DFT (r2SCAN) gives AgCu₂Y₂ in P4/mbm an energy above the convex hull of 31 meV/atom, a cohesive energy per atom of 4.02 eV/atom, a density of states at the Fermi level of 0.85 per eV per atom, a band value of the electronic specific heat coefficient of 9.95 mJ/(mol K²) and a theoretical density of 6.74 g/cm^3.
DFT (r2SCAN) gives ε-NiIn in P6/mmm an isochoric heat capacity C_V at T = 50 K of 15.4 J/(mol K), an isochoric heat capacity C_V at T = 100 K of 33.4 J/(mol K), an isochoric heat capacity C_V at T = 200 K of 44.6 J/(mol K), an isochoric heat capacity C_V at T = 298 K of 47.4 J/(mol K), an isochoric heat capacity C_V at T = 600 K of 49.2 J/(mol K) and an isochoric heat capacity C_V at T = 1000 K of 49.6 J/(mol K).
DFT (r2SCAN) gives Sc₄GeAs₂P in P2/m an energy above the convex hull of 79 meV/atom, a cohesive energy per atom of 5.00 eV/atom, a density of states at the Fermi level of 0.27 per eV per atom, a band value of the electronic specific heat coefficient of 5.04 mJ/(mol K²) and a theoretical density of 4.45 g/cm^3.
DFT (r2SCAN) predicts that PtSc₄C₂ in Cmcm has an energy above the convex hull of 69 meV/atom, a cohesive energy per atom of 6.05 eV/atom, a density of states at the Fermi level of 0.62 per eV per atom, a band value of the electronic specific heat coefficient of 10.15 mJ/(mol K²), a theoretical density of 5.86 g/cm^3 and an E_form (SOC) of -0.754 eV/atom.
DFT (r2SCAN) gives SnAlPd₄Mn₂ in R3̄m an energy above the convex hull of 9 meV/atom, a cohesive energy per atom of 4.34 eV/atom, a density of states at the Fermi level of 0.33 per eV per atom, a band value of the electronic specific heat coefficient of 6.32 mJ/(mol K²), a theoretical density of 9.16 g/cm^3 and an E_form (SOC) of -0.619 eV/atom.
r2SCAN+rVV10 predicts that Eu3GaP3 in Cmce has an energy above the convex hull of 0.0 meV/atom, a cohesive energy per atom of 4.22 eV/atom, a density of states at the Fermi level of 0.40 per eV per atom, a band value of the electronic specific heat coefficient of 6.58 mJ/(mol K²) and a theoretical density of 6.05 g/cm^3.
DFT (r2SCAN) predicts that Sc3Mg13 in Amm2 has an energy above the convex hull of 10 meV/atom, a cohesive energy per atom of 2.16 eV/atom, a density of states at the Fermi level of 0.66 per eV per atom, a band value of the electronic specific heat coefficient of 25.0 mJ/(mol K²) and a theoretical density of 2.05 g/cm^3.
DFT (r2SCAN) predicts that Sn₃Sc₇N₂ in Cmmm has an energy above the convex hull of 53 meV/atom, a cohesive energy per atom of 5.14 eV/atom, a density of states at the Fermi level of 0.59 per eV per atom, a band value of the electronic specific heat coefficient of 16.7 mJ/(mol K²), a theoretical density of 5.20 g/cm^3 and an E_form (SOC) of -1.176 eV/atom.